Calculated properties

r2SCAN gives Pd2Y4O (P2_1/m) an energy above hull of 55 meV/atom, a cohesive energy of 5.33 eV/atom, a states at Fermi level of 0.76 per eV per atom, an unenhanced Sommerfeld coefficient of 12.60 mJ/(mol K²) and a density of 5.87 g/cm³.
PBEsol+DMFT predicts that Co (P6/mmm) has an electronic heat capacity coefficient γ of 22.92 mJ/(mol K²). Experiment gives Co (P63/mmc) a Sommerfeld coefficient of 4.9 mJ/(mol K²).